Calculated properties

crystal & symmetry & case & theory & work function [eV] \\
\hline
GaNi$_{3}$Mg$_{2}$ & R$\bar{3}$m & (10$\bar{1}$1) face, Mg termination above Ni & r²SCAN & 4.0 \\